Simulation summary

Within r²SCAN+rVV10, C13H20Cl2N2Ru (space group Cc) is found to have a formation enthalpy of -0.14 eV/atom.